In2Pt8Mg (No. 71); DFT-r2SCAN; conventional cell volume (22 atoms) 369.4 Å³; volume per atom 16.79 Å³
Ca9O18H16 (No. 12); DFT-r2SCAN; conventional cell volume 980.4 Å³; number of atoms in the cell 86; volume per atom 11.40 Å³
AlGd3S4Se2 (No. 36); PBE+U; conventional cell volume (Z = 4) 993.6 Å³
C3SeBr (No. 15); PBE+D3; conventional cell volume (40 atoms) 720.8 Å³; volume per atom 18.02 Å³
Bi2CuAgS2Te2 (No. 5); DFT-PBEsol; conventional cell volume (Z = 2) 460.3 Å³
V4AlLiO6 (No. 162); r2SCAN+U; conventional cell volume (Z = 1) 111.2 Å³
τ-zirconium hydrogen phosphate; DFT-r2SCAN; conventional cell volume 1387 Å³; number of formula units Z 8
HfCr5Ga2 (P-4m2); DFT-HSE06; conventional cell volume 105.5 Å³; number of atoms in the cell 8
IrAlSe3 (No. 160); r2SCAN+rVV10; conventional cell volume (hexagonal axes, Z = 3) 329.7 Å³
CrAgCs2Cl6 (No. 166); r2SCAN+U; conventional cell volume (hexagonal axes, 60 atoms) 1683 Å³
Ni2MgP2 (No. 139); DFT-r2SCAN; conventional cell volume (10 atoms) 131.0 Å³
Ta2Ru2RhCo3 (C2/m); DFT-r2SCAN; conventional cell volume 211.7 Å³; number of atoms in the cell 16; volume per atom 13.23 Å³